Computed values

| Crystal | Space group | Method | Result |
|---|---|---|---|
| TlTbW$_{2}$O$_{8}$ | C2/c, No. 15 | r2SCAN | effective electron mass at 18° to the c direction 1.1 m_0; electron effective mass m* along a direction tilted 18° from the reciprocal axis a* 2.8 m_0; b-axis electron effective mass 7.1 m_0 |
| Ni$_{3}$Te$_{4}$ | R$\bar{3}$m, No. 166 | r2SCAN+rVV10 | heat of formation -0.19 eV per atom |